First-principles data

Calculations on CoPuO4 (Cmmm) with r²SCAN+U yield a mean atomic volume of 12 Å³/atom.